First-principles data

r2SCAN+rVV10 gives ZnY4Te3 (No. 65) an E_f of -1.28 eV atom⁻¹.
PET-OMat-S (machine-learned potential) predicts that Ni4Ru3Co3Y2 (No. 191) (2/2 SL) has an E_f of -0.13 eV atom⁻¹.
DFT (r2SCAN) predicts that CuPd5Y2 (No. 55) has an E_f of -0.81 eV atom⁻¹.
r2SCAN-L gives BaSrBr2 (No. 166) an E_f of -1.71 eV atom⁻¹.
DFT (r2SCAN) predicts that Co8TiLi3Si4 (No. 221) (remark: doubtful: it includes the strain energy of another functional's geometry) has an E_f of -0.44 eV atom⁻¹.
DFT-LDA gives Ba2ZnCd (Imm2) (remark: doubtful: it relaxed to a cell whose proportions differ from the given one's by over 8%) an E_f of -0.17 eV atom⁻¹.
DFT (r2SCAN) gives Zr3HfBN3 (No. 221) an E_f of -1.66 eV atom⁻¹.
rVV10 gives otavite (CdCO3) an E_f of -1.46 eV atom⁻¹. When it is measured, the formation enthalpy is -750.6 kJ/mol.
DFT (r2SCAN) predicts that Sr6Rh2Sn (Immm) has an E_f of -0.35 eV atom⁻¹.
r2SCAN+U gives Os2Al2Cu3SrO12 (No. 201) an E_f of -1.89 eV atom⁻¹.
r2SCAN+SOC predicts that Cd3MgS2Se2 (No. 160) (remark: doubtful: it includes the strain energy of another functional's geometry) has an E_f of -0.90 eV atom⁻¹.
DFT (r2SCAN) predicts that Co2FeB (No. 62) has an E_f of -0.18 eV atom⁻¹.